YNiRhGa2 [I-4m2] by r2SCAN meta-GGA => ħω_p (intraband, unscreened) 4.81 eV, smallest principal value of unscreened ħω_p 4.05 eV, lowest plasmon excitation energy 14.39 eV, −Re(ε)/Im(ε) at a wavelength of 633 nm 0.34, absorptance averaged over the solar spectrum in the opaque limit 38 %, visible light transmission (VLT) through a 10 nm film 31 %
InGaO3(10-11) slab [R-3], outermost layer O, subsurface Ga by r2SCAN meta-GGA => vertical relaxation of surface oxygen (negative towards the centre of the slab) 0.10 Å
MnPd4Al [C2/m] by r2SCAN meta-GGA => net spin moment 0.00 μ_B/atom
AgAuF6 [P312] by r2SCAN meta-GGA => frequency of the strongest IR mode 559 cm⁻¹, integrated molar absorption coefficient of the strongest IR band 538 km/mol, summed IR intensity ΣI_IR 1242 km/mol, largest ω_LO among the polar modes 595 cm⁻¹
anti-CdCl2-type Cs2O [R-3m], interstitial O by HSE06 hybrid DFT (remark: further charges may be stable) => (0/2−) thermodynamic transition level above the valence band edge 1.80 eV, (0/2−) thermodynamic transition level below the conduction band edge 0.47 eV
ZrGeSb [P4/nmm] by r²SCAN+rVV10 => adhesion energy per unit area on Mg(0001) calculated with r2SCAN+rVV10 1.81 J/m2, excess energy per unit area of the interface with magnesium (0001) at the r²SCAN+rVV10 level -0.02 J/m2, W_ad/W_coh with Mg(0001) (r²SCAN+rVV10) 1.276
PtV2S6 [C2/m] by r²SCAN+rVV10 => ħω_p (intraband, unscreened) 1.90 eV, smallest principal value of unscreened ħω_p 0.50 eV, lowest plasmon excitation energy 7.58 eV, absorptance averaged over the solar spectrum in the opaque limit 60 %, visible light transmission (VLT) through a 10 nm film 37 %, spectral width of the hyperbolic regime 0.00 eV
La2Ni2GeP [P-6m2] by r2SCAN meta-GGA => V/N 20.2 Å³/atom
gadolinium iron garnet (Gd3Fe5O12) by r²SCAN+U => mean atoms-in-molecules (AIM) charge on Gd 2.19 e, mean atoms-in-molecules (AIM) charge on Fe 1.84 e, mean atoms-in-molecules (AIM) charge on O -1.32 e
GdMnGe2O7 [Cmme], temperature: 600 K by r²SCAN+U => 3rd-order/2nd-order force ratio in percent for thermal displacements with classical statistics 19, % of heat-carrying phonon scattering from 4ph processes 11, 100 × κ_C/(κ_P + κ_C) 15
Cd2STe [Pmn21], at 1 GPa by Stillinger-Weber (force field) => lowest q = 0 optical phonon frequency ν_opt (minus sign if imaginary) 60.07 cm⁻¹
AuO [P21/c] by DFT-LDA (remark: doubtful: the gap is so narrow that the bands may be crossed or inverted) => calculated energy band gap 0.13 eV